With r2SCAN+rVV10, we obtain for TbBr2Cl (space group C2/m) (remark: 4f levels left out) an energy above hull (E_hull) of 31 meV per atom and a density of 4.37 g/cc.

Calculations on Na3LiWO5 (space group P-1) with HSE06 yield a calculated energy gap of 5.05 eV.

With r²SCAN, we obtain for ScMo13P9 (space group P-6m2) an ε_1 at 633 nm of 3.7 and an imaginary dielectric function ε_2(633 nm) of 25.

With r²SCAN, we obtain for Ti3Sn (space group Cmcm) a Ti 3d partial density of states at the Fermi level per eV per Ti atom of 0.86, a Sn 5s partial density of states at the Fermi level per eV per Sn atom of 0.006 and a Sn 5p partial density of states at the Fermi level per eV per Sn atom of 0.11.

With r2SCAN and r2SCAN+rVV10, we obtain for Ca(N2H4)2(BH4)2 (space group C2/m) a frequency of the highest polar LO mode of 3485 cm-1.

Calculations on C15H12N6OPbS2 (space group P-1) with r2SCAN+rVV10 yield a G-modulus of 4.9 GPa, a Young's modulus (Y) of 13.2 GPa, a lateral contraction ratio ν of 0.35, a density of 2.20 g/cc, a bulk modulus (K) of 12.3 GPa and a universal elastic anisotropy index of 14.

With r2SCAN+rVV10, we obtain for ordered Rb0.5Na0.5CeS2 (space group Imma) a saturation magnetic polarisation J_s of 0.11 T.

With r²SCAN, we obtain for ScPd2In4 (space group P4/mmm) a colour parameter L* of 76, a CIE 1976 a* coordinate of 3, a CIELAB b* of 5 and a colour coordinate C* (CIELAB) of 6.

Calculations on La2Ir2Ga (space group C2/c) with r²SCAN yield an EFG tensor eigenvalue V_zz for La of 14.0 ×10²¹ V/m², a η_Q(La) of 0.86, a magnitude of C_Q(La) of 69.7 MHz, a highest La NQR frequency of 13.8 MHz, an EFG tensor eigenvalue V_zz for Ga of -5.25 ×10²¹ V/m² and a η_Q(Ga) of 0.16.

With r²SCAN, we obtain for Cr3IrN (space group Pm-3m) a G-modulus of 141 GPa, a Young's modulus (Y) of 340 GPa, a lateral contraction ratio ν of 0.21, a density of 10.3 g/cc, a bulk modulus (K) of 194 GPa and a universal elastic anisotropy index of 0.04.

Calculations on RhPoBr (space group C2/m) with r2SCAN+rVV10 yield a layer thickness d (between outermost atomic centres) of 2.96 Å, an interlayer spacing in the crystal of 5.92 Å and a shortest interlayer contact of 3.77 Å.

With r²SCAN, we obtain for MgPd5Au2 (space group Pbam) an absorption cross section per unit volume of a small sphere in water from 400 to 700 nm of 19 μm²/μm³ and an absorption cross section per unit volume of a small sphere in water from 700 to 1350 nm of 4.6 μm²/μm³.

Calculations on the (100) In2GaTe3 surface (space group I4/mmm) (6.4 Å thick) with MACE-MPA-0 (machine-learned potential) yield a specific surface energy of 0.28 J/m².

With r²SCAN, we obtain for Zn2OS (space group I-42d) a compression modulus of 108 GPa.

With r²SCAN, we obtain for Eu4MgTi3O12 (space group P-1) a ρλ figure of merit along the worst transport axis of 173 ×10⁻¹⁶ Ω m² and a degree of spin polarization of the current of 100 %.

With r2SCAN+rVV10, we obtain for SnBiAs (space group C2/m) a free-carrier plasma energy without interband screening of 4.50 eV, a smallest eigenvalue of the unscreened plasma frequency tensor of 3.99 eV, a ħω of the lowest plasmon of 15.28 eV, an opaque-surface solar absorptance α_sol of 44 %, a fraction of daylight transmitted by a 10-nm-thick film of 18 % and a hyperbolic bandwidth of 0.00 eV.